First-principles data

Task: estimate the r2SCAN+rVV10 result for NaCa2SbCl8 [No. 10].
Answer: magnitude of the Ca quadrupole coupling constant 0.882 MHz, maximum calcium nuclear quadrupole resonance (NQR) frequency 0.187 MHz, principal EFG component V_zz at the Sb site 6.40 ×10²¹ V/m², EFG asymmetry parameter η at the Sb site 0.05, magnitude of the Sb quadrupole coupling constant 84.0 MHz and maximum antimony nuclear quadrupole resonance (NQR) frequency 25.2 MHz

Task: estimate the r2SCAN shifted to the HSE06 gap result for Tl5AtF8 [No. 82].
Answer: refractive index for 589 nm light polarised normal to the c axis 2.02 and refractive index along the c axis at 589 nm 1.94